{"formula": "Os₃Tb₂Si₅", "sg": "#128", "case": "Mössbauer hyperfine parameters of 189Os", "xc": "r2SCAN", "average isomer shift relative to a ¹⁸⁹Ir source [mm/s]": 0.28}